With DFT (r2SCAN), we obtain for cubic samarium (space group Fm-3m, cubic) a modulus of elasticity in shear of 18.8 GPa, a Young's modulus (Y) of 48.0 GPa, a Poisson coefficient of 0.28, a D_calc of 7.39 g/cm3, a bulk modulus of 36.1 GPa and a universal anisotropy index (5G_V/G_R + K_V/K_R − 6) of 1.4. Measurements on Sm (R-3m) find a bulk modulus of 36 GPa (298 K). Measurements on Sm (rhombohedral, R-3m) find a Young's modulus of 49.7 GPa (300 K) and a Poisson's ratio of 0.282. Measurements on Sm (trigonal, R-3m) find a density of 7.54 g/cm³ (298 K). Measurements on Sm (α, R-3m) find a shear modulus of 19.5 GPa (298 K).

Calculations on tetragonal HfCuSi2 (space group P4/nmm, tetragonal) with DFT (r2SCAN) yield a modulus of elasticity in shear of 94 GPa and a Young's modulus (Y) of 231 GPa.

Calculations on triclinic Mo3ReO12 (space group P1, triclinic) with r2SCAN+U yield a modulus of elasticity in shear of 56.5 GPa and a Young's modulus (Y) of 115 GPa.

With r2SCAN+rVV10, we obtain for Mg4TcIn8Sn3As16 (space group I-4m2) a modulus of elasticity in shear of 26 GPa and a Young's modulus (Y) of 67 GPa.